Simulation summary

When CrW3 (space group Fm-3m) is calculated with r2SCAN, the energy above hull (E_hull) is 123 meV atom⁻¹, the cohesive energy per atom is 6.72 eV/atom, the DOS at E_F is 0.33 per eV per atom, the band value of the electronic specific heat coefficient is 3.16 mJ/(mol K²), the volumetric mass density is 16.82 g cm⁻³ and the ΔE_f with SOC is 0.134 eV/atom.